First-principles data

When Sr12Al14O33 in I-4 is calculated with r²SCAN (remark: has imaginary modes; without LO-TO splitting), the highest zone-center phonon frequency is 916 cm-1.
When Zr vacancy in perovskite CaZrS3 in Pnma (in the growth that favours it most) is calculated with r2SCAN with HSE06 band edges, the formation energy with Fermi level at valence band top (charge -2) is 5.70 eV and the formation energy with Fermi level at valence band top (charge -4) is 7.26 eV.
When NiPdGe in P4/nmm, no. 129 is calculated with r²SCAN, the formation energy is -0.4 eV/atom.
We ran r²SCAN on MgCo8 in I4/mmm, no. 139 and found that its field gradient Vzz (Mg) is -0.14 ×10²¹ V/m², its field gradient's asymmetry (Mg) is 0.00, its quadrupole coupling size (Mg) is 0.680 MHz and its highest NQR line (Mg) is 0.204 MHz.
When beta-NaOH·4H2O is calculated with r2SCAN+rVV10, the energy above hull is 3 meV/atom, the cohesive energy is 3.59 eV/atom and the density is 1.55 g/cm³.
When BaFe4O7 in P6_3/m, no. 176 is calculated with r²SCAN, the density is 4.99 g/cm³, the energy above competing phases is -2 meV/atom and the cohesive energy is 5.36 eV/atom.
We ran r2SCAN+rVV10 on neptunium(V) chloride (NpCl5) in I4/m, no. 87 and found that its net magnetic moment is 0.0 μB/atom.
We ran r²SCAN on MgZn2SSe2 in I-4m2, no. 119 (+1% biaxial strain in the (100) plane) and found that its energy relative to the unstrained cell is 1.566 meV/atom and its mean in-plane stress, positive in tension is 1.162 GPa.
When Pb2ZrTiO6 in I4mm is calculated with r²SCAN, the mean Bader basin volume (Pb) is 20.3 Å³, the mean Bader basin volume (Zr) is 10.1 Å³, the mean Bader basin volume (Ti) is 7.0 Å³ and the mean Bader basin volume (O) is 13.0 Å³.
We ran rev-vdW-DF2 on rhombohedral moly disulfide (+2% uniaxial strain along [0001]) and found that its energy relative to the unstrained cell is 0.612 meV/atom and its uniaxial stress, positive in tension is 0.782 GPa.
When Si2Se in Cmcm is calculated with r²SCAN, the density is 3.18 g/cm³ and the energy above competing phases is 54 meV/atom.
When TiBr2Cl in Amm2 (+1% biaxial strain in the (100) plane, other dimensions held) is calculated with PBEsol+DMFT, the largest lasting moment of a d shell in the paramagnet is 0.515 μB, the largest instantaneous moment of a d shell is 1.431 μB and the mass enhancement of the quasiparticles is 1.647.